Simulation summary

- rhombohedral Zn<sub>3</sub>AlCrN<sub>4</sub> (R3m): r2SCAN meta-GGA (remark: the magnetic order is undecided) magnetic moment 2.96 μB per formula unit
- cubic YNi<sub>3</sub>Al<sub>4</sub>O<sub>12</sub> (Im-3): PBE+U magnetic moment 1.0 μB per formula unit
- Ag2Ge13O24 (P21/c): r2SCAN meta-GGA magnetic moment 0.00 μB per formula unit
- CaHfTeO6 (P312): r2SCAN+rVV10 magnetic moment 0.00 μB per formula unit